First-principles data

gamma-Mg<sub>2</sub>SiO<sub>4</sub> by vdW-DF-C09 -> unit cell volume 534.4 Å³, number of formula units Z 8